Calculated properties

Co5Pt (space group Cmmm) by r²SCAN, harmonic => r2SCAN wavenumber of the lowest Γ-point optical phonon (negative when imaginary) 132 1/cm, max. phonon frequency at q = 0 (r2SCAN, without NAC) 259 1/cm, softest cell-doubling zone-boundary phonon in r2SCAN (imaginary frequencies given as negative) 85 1/cm, largest-magnitude imaginary frequency in the r2SCAN phonon spectrum (shown as negative, 0 if none) 0 1/cm, highest r2SCAN phonon frequency 268 1/cm, average phonon frequency ⟨ω⟩ calculated with r2SCAN 185 1/cm